Formula & Symmetry & System & Theory & Remark & Result \\
\hline
MnAs2O6 & P-31m & - & DFT (r2SCAN) & - & average volume per atom 10.4 Å^3/atom \\
orthorhombic Tl₄NaBr₅ & Immm, No. 71 & - & r2SCAN+rVV10 shifted to the HSE06 gap & - & direct-transition absorption onset at α = 1 × 10⁴ cm⁻¹ 3.06 eV; calculated onset energy in excess of the band gap Eg 0.32 eV; direct-transition absorption onset at α = 10 × 10⁴ cm⁻¹ 3.77 eV; α_dir(589 nm) 0.00 per μm; limiting efficiency of a 0.5-micrometre-thick solar cell based on the direct absorption spectrum 3.5 % \\
monoclinic RuSc₃C₄ (2 0 -1) & C2/m, No. 12 & top layer half a layer of Sc, then 2 C, Sc and Ru & DFT (r2SCAN) & - & surface energy σ 2.30 J m-2 \\
trigonal CaAs₂O₆ & P-31m, No. 162 & calcium monovacancy (V(Ca)), at the chemical potential limit most favorable to the defect & r2SCAN with HSE06 band edges & - & energy of formation for net charge +2 with the electron chemical potential at the VBM 0.32 eV; energy of formation for net charge -2 with the electron chemical potential at the VBM 7.81 eV \\
Mg3Zn7Al2 & R-3m & - & DFT (r2SCAN) & - & spectral position of the reflectivity minimum 560 nm; reflectance at the dip 77 % \\
Nb₃Ta–ZrO₂ interface & - & - & DFT (r2SCAN) & a learned potential made the glass; this method failed a lab check: effective work function on HfO₂ & WF_eff 3.93 eV \\
queitite (Pb₄Zn₂Si₃O₁₅S) & - & - & DFT (r2SCAN) & - & single-crystal elastic constant C46 -9.3 GPa \\
Zn2Ga2O5 & R3m & - & MACE-MPA-0+D3(BJ) (machine-learned potential) & - & K0 164 GPa \\